First-principles data

HSE06 gives CsSO3F (Ima2) a unit cell volume (24 atoms) of 471.6 Å³.
r2SCAN predicts that LaAu11Zn (C2/m) has a unit cell volume of 493.0 Å³ and a number of atoms in the cell of 26.
vdW-DF gives Na<sub>2</sub>Mg<sub>2</sub>SbBi (P4mm, no. 99) a unit cell volume of 177.8 Å³, a number of atoms in the cell of 6 and a volume per atom of 29.64 Å³.
r2SCAN predicts that AlNiCoZr (F-43m, no. 216) has a unit cell volume of 227.4 Å³ and a number of formula units Z of 4.
PBEsol predicts that Ag<sub>4</sub>CaP<sub>2</sub> (P4<sub>2</sub>/mnm, no. 136) has a unit cell volume of 251.0 Å³, a number of formula units Z of 2 and a volume per atom of 17.93 Å³.
LDA gives MoW<sub>3</sub>S<sub>6</sub>Se<sub>2</sub> (Imm2, no. 44) a unit cell volume of 424.3 Å³ and a number of formula units Z of 2.
r2SCAN predicts that Ce2Fe2O5S2 (I4/mmm) has a unit cell volume of 340.1 Å³ and a number of atoms in the cell of 22.
r2SCAN+rVV10 gives PbSn2Te4 (R3m) a unit cell volume (hexagonal axes, Z = 3) of 686.1 Å³ and a volume per atom of 32.67 Å³.
PBEsol predicts that IrScAs (P-62m, no. 189) has a unit cell volume of 145.1 Å³ and a number of formula units Z of 3.
r2SCAN predicts that Ti17O32 (Imm2) has a unit cell volume (98 atoms) of 1110 Å³.
PBEsol predicts that Pb<sub>3</sub>Ru<sub>7</sub> (C2/m, no. 12) has a unit cell volume (20 atoms) of 321.8 Å³.
r2SCAN predicts that TaTiSi<sub>4</sub> (F222, no. 22) has a unit cell volume of 341.2 Å³, a number of formula units Z of 4 and a volume per atom of 14.22 Å³.
r2SCAN predicts that AuHf<sub>3</sub> (P4/mmm, no. 123) has a unit cell volume (4 atoms) of 82.40 Å³ and a volume per atom of 20.60 Å³.
r2SCAN gives mullite-type Fe<sub>4</sub>Bi<sub>2</sub>O<sub>9</sub> a unit cell volume of 406.5 Å³ and a number of formula units Z of 2.
rVV10 predicts that C3F5AuClN (P21/m) has a unit cell volume (Z = 2) of 345.3 Å³.
r2SCAN gives InBiTe (P2<sub>1</sub>/m, no. 11) a unit cell volume (Z = 2) of 214.9 Å³ and a volume per atom of 35.82 Å³.